At the r2SCAN level, Cu₂PtGa (space group F4̄3m) shows a density of states at the Fermi level with spin-orbit coupling of 0.32 per eV per atom.
At the r2SCAN level, ordered Mg₀.₇₅Zn₀.₂₅In₃ (space group P4/mmm) shows a C_abs/V of a small sphere in water (400–700 nm) of 3.2 μm²/μm³ and a C_abs/V of a small sphere in water (700–1350 nm) of 0.75 μm²/μm³.
According to r²SCAN+rVV10, a silica(100) (P4₁2₁2)/tetragonal copper indium sulfide (101) junction has a d_min (film–substrate) of 2.09 angstrom.
According to r2SCAN, V₈Ga₂P (space group C2/m) has a ⟨q_Bader⟩(V) of 0.40 e, a ⟨q_Bader⟩(Ga) of -0.86 e and a ⟨q_Bader⟩(P) of -1.48 e.
According to r²SCAN+rVV10, AsTe₃ (space group R3̄m) has a C_abs/V of a small sphere in water (400–700 nm) of 2.9 μm²/μm³ and a C_abs/V of a small sphere in water (700–1350 nm) of 0.36 μm²/μm³.
At the r2SCAN level, Sc₂WH₆ (space group Fm3̄m) shows an electron band mass of 0.66 mₑ.
At the r²SCAN+rVV10 level, ordered HgBr₀.₅Cl₀.₅ (space group I4mm) shows a per-atom electron population of the occupied Hg(5d) states of 9.9, a centre of gravity of the occupied Hg 5d states with respect to the top of the valence band of -5.49 eV, a per-atom electron population of the occupied Br(4p) states of 5.6, a centre of gravity of the occupied Br 4p states with respect to the top of the valence band of -1.99 eV, a per-atom electron population of the occupied Cl(3p) states of 5.7 and a centre of gravity of the occupied Cl 3p states with respect to the top of the valence band of -2.20 eV.
According to r2SCAN, GdCuZn₂ (space group Cmcm) has an E_f of -0.3 eV per atom.
According to r²SCAN + spin-orbit coupling, CrFePd₁₄ (space group P4/mmm) has a MAE per unit volume of -0.39 MJ/m³, a magnetocrystalline anisotropy (MCA) of -0.29 meV per magnetic atom and a spin part of the magnetisation of 0.16 T.
According to HSE06, Cd5TeS4 (space group I-4m2) has a computed bandgap energy of 1.4 eV. As measured, CdS0.8Te0.2 (alloy) has an optical gap of 2.0 eV (film, direct allowed transition, Tauc plot).
At the HSE06 + spin-orbit coupling level, holes in β-quartz SiO₂ shows a max. power factor/τ (T = 300 K) of 31 ×10¹⁰ W/(m K² s), a max. power factor/τ (T = 600 K) of 42 ×10¹⁰ W/(m K² s) and a max. power factor/τ (T = 900 K) of 45 ×10¹⁰ W/(m K² s).
According to r2SCAN, the (010) face of K₂NaAlP₂ (space group Ibam) has a valence band maximum below the vacuum level of 1.9 eV.